Computed values

Q: What does r2SCAN+rVV10 give for a-Si₃₉B₃₂N₂₉ (mass density 2.064 g cm⁻³) (remark: a learned potential made the glass)?
A: The Young's modulus is 116.141 GPa, the mean bond length is 1.881 Å, the formation energy is -0.303 eV/atom and the pressure is -3.259 GPa.